Simulation summary

triclinic C13H16AuCl3N2 (P-1) was studied in r2SCAN+rVV10, where its nearest neighbours (H–C) equals 1.08 Å, its nearest neighbours (C–C) equals 1.35 Å, its nearest neighbours (N–C) equals 1.35 Å, its nearest neighbours (C–Cl) equals 1.77 Å, its nearest neighbours (Au–C) equals 1.97 Å and its nearest neighbours (Au–Cl) equals 2.31 Å. orthorhombic Au2 Sn1 Te3 (Cmc21) was studied in HSE06+D3(BJ), where its density of states within about 0.4 eV of the Fermi level equals 0.075 states/eV per atom.